crystal, space group, functional, remark, result
AuRhO2, P63/mmc, LAK, -, unit cell volume 108.0 Å³; number of atoms in the cell 8
α-MgH2, "P4_2/mnm, No. 136", HSE06, -, unit cell volume 60.36 Å³; number of atoms in the cell 6
triclinic Ag12Au4FeMn, "P-1, No. 2", MACE-MPA-0 (machine-learned potential), -, unit cell volume 316.8 Å³; number of formula units Z 1; volume per atom 17.60 Å³
tetragonal InB2N2P, "I-4m2, No. 119", PET-OMAD-S (machine-learned potential), -, unit cell volume 127.8 Å³; number of formula units Z 2; volume per atom 10.65 Å³
monoclinic Pd3Na2Rb4H6, "C2/m, No. 12", r2SCAN, -, unit cell volume (Z = 2) 621.3 Å³; volume per atom 20.71 Å³
orthorhombic SbO2F, "Pnma, No. 62", r2SCAN+rVV10, -, unit cell volume (16 atoms) 196.0 Å³
HfTi3O8, Cm, MACE-MPA-0 (machine-learned potential), doubtful, unit cell volume (24 atoms) 311.7 Å³
tetragonal AlLiCs2I6, "P4/mmm, No. 123", PBEsol, -, unit cell volume 382.4 Å³; number of formula units Z 1
wurtzite BeTe, "P6_3mc, No. 186", HSE06, -, unit cell volume 89.20 Å³; number of formula units Z 2; volume per atom 22.30 Å³
triclinic OsSn8Pt7S8, "P1, No. 1", r2SCAN, -, unit cell volume 467.3 Å³; number of atoms in the cell 24; volume per atom 19.47 Å³
Ac2AsH2Br, P-3m1, TM, -, unit cell volume 134.5 Å³; number of atoms in the cell 6; volume per atom 22.41 Å³
monoclinic VOsF8, "C2/m, No. 12", r2SCAN+U, -, unit cell volume (Z = 4) 583.2 Å³
orthorhombic RbSb, "P2_12_12_1, No. 19", LDA, -, unit cell volume 626.7 Å³; number of formula units Z 8
trigonal As2O3, "P-3m1, No. 164", PBEsol, -, unit cell volume (5 atoms) 57.20 Å³
L21 Fe2MnSi, -, SevenNet-l3i5 (machine-learned potential), -, unit cell volume (Z = 4) 174.5 Å³; volume per atom 10.90 Å³
tetragonal ZnHg2Mg2Te5, "I-4m2, No. 119", r2SCAN, -, unit cell volume (20 atoms) 668.0 Å³; volume per atom 33.40 Å³